Computed values

We ran CHGNet 0.3.0 (machine-learned potential) on orthorhombic BaSi2 (Pnma) and found that its cell volume (24 atoms) is 708.9 Å³ and its volume per atom is 29.54 Å³.
When CoAg6Sn (Pmmm) is calculated with r2SCAN, the volume of the conventional unit cell (80 atoms) is 1375 Å³.
When N<sub>2</sub>SZr<sub>2</sub> (P-3m1, No. 164) is calculated with MS2, the volume of the conventional unit cell (Z = 1) is 72.53 Å³ and the volume per atom is 14.51 Å³.
We ran LDA on CdF<sub>6</sub>Rb<sub>2</sub> (Fm-3m, No. 225) and found that its unit cell volume (36 atoms) is 549.7 Å³.
When Bi<sub>2</sub>SbTe<sub>3</sub> (P-3m1, No. 164) is calculated with r2SCAN+rVV10, the unit cell volume is 411.7 Å³ and the number of atoms in the cell is 12.
When arsenic monoselenide (P-3m1, No. 164) is calculated with PET-OMat-S+D3(BJ) (machine-learned potential), the unit cell volume (12 atoms) is 268.3 Å³.
We ran PBEsol on Gd2C (R-3m) and found that its unit cell volume (hexagonal axes) is 204.0 Å³ and its number of atoms in the cell is 9.
When Hg<sub>4</sub>Se<sub>5</sub>Sn<sub>2</sub>Te (P3m1, No. 156) is calculated with PET-OMAD-S (machine-learned potential), the cell volume V is 367.6 Å³, the number of formula units Z is 1 and the volume per atom is 30.63 Å³.